Computed values

Within DFT-r2SCAN, intermetallic NiAuCu₂ in R3m is found to have a near-Fermi-level density of states (DOS, window half-width ≈ 0.2 eV) of 0.541 states/eV per atom, an average Fermi velocity of 5.547 10⁵ m/s, a spin polarization near the Fermi level of -41.59 % and a largest atomic spin magnetic moment of 0.580 μ_B.
Within DFT-r2SCAN, Ba2Cu2IrO6 in R-3m (remark: has imaginary modes) is found to have a most negative phonon frequency of -90 1/cm.
Within DFT-r2SCAN, the lanthanum copper aluminum silicide LaCuAlSi₂ in I-4m2 is found to have a real dielectric function ε1(633 nm) of -1.8 and an imaginary part of the dielectric constant at a wavelength of 633 nm of 19.
CsIr(SO₄)₂ in C2/m was studied in DFT-HSE06, where its calculated electronic band gap equals 3.66 eV.
InTiSbO₆ in P-31c was studied in DFT-r2SCAN, where its shear modulus equals 80.7 GPa, its Young modulus equals 210 GPa, its Poisson's coefficient ν equals 0.30, its density ρ equals 6.01 g cm⁻³, its bulk modulus under hydrostatic loading equals 171 GPa and its elastic anisotropy index Aᵁ equals 0.19.
Within r²SCAN with HSE06 band edges, hydrogen at an interstitial site in K₃P₆N₁₁ in P4₁32 (defect formation energy minimized over growth conditions) is found to have a formation energy for EF in the middle of the band gap of 1.42 eV.
Within r²SCAN+U, RbCo(SO₄)₂ in P-1 is found to have a site-averaged Co spin moment (incl. induced contributions) of 4 μ_B.
Within r²SCAN+rVV10, the CsCl-type TlCl (110)/α-SrTa₂O₆ (100) interface is found to have an interface separation energy of 0.91 J/m², a shortest interatomic distance across the interface of 2.50 Å and an interface dipole Δ of -0.28 eV.
the cubic NdB₆ (111)/tetragonal LaOF (100) interface was studied in r²SCAN+rVV10, where its shortest interatomic distance across the interface equals 2.32 Å and its interface dipole Δ equals 1.94 eV.
Within DFT-r2SCAN, the scandium osmium oxide ScOsO₄ in P2₁/c is found to have a net magnetic moment μ of 0.00 μ_B/atom.
the titanium zinc silicide Ti₂ZnSi in P4/mmm was studied in DFT-r2SCAN, where its ab-plane electron-phonon resistivity at 300 K equals 13.38 μΩ cm, its e-ph resistivity at 300 K (I ∥ c) equals 54.12 μΩ cm, its λe-ph equals 0.334 and its mean free path le of conduction electrons at 300 K equals 6.207 nm.
Within DFT-r2SCAN, intermetallic MnNiIr₂ in I4/mmm is found to have a real dielectric function ε1(633 nm) of -15 and an imaginary part of the dielectric constant at a wavelength of 633 nm of 30.
Within DFT-HSE06, Bi₂Ge₂O₇ in Fd-3m (-1.2% strain applied along the [001] axis) is found to have a calculated electronic band gap of 3.84 eV.
A neutral missing magnesium atom in intermetallic Mg₂NiGa₈ in P4/mmm (33 atoms per supercell, pure elements as reference) was studied in PET-OMat-S (machine-learned potential), where its formation energy E_f equals 0.38 eV.
Within r²SCAN+rVV10, CaSn4Te5 in I4/mmm is found to have a volume of 31.9 Å³ per atom.
InMo3Se3 in P63/m was studied in DFT-r2SCAN, where its real dielectric function ε1(633 nm) equals 23 and its imaginary part of the dielectric constant at a wavelength of 633 nm equals 6.0.